| Formula | Method | Remark | Formation energy [eV/atom] |
|---|---|---|---|
| amorphous Sb22Ge12S44.2Se21.8 | r2SCAN+D3 | a learned potential made the glass | -0.196 |